First-principles data

r2SCAN, against HSE06's band edges run on Al2 Na2 O10 Si3 (P1̄), point defect F_O finished: dopant donor level below the CBM = 0.57 eV, acceptor ionisation energy (EA − EV) = 6.22 eV, deepest defect energy level (above the VBM or below the CBM, whichever is closer) = 0.57 eV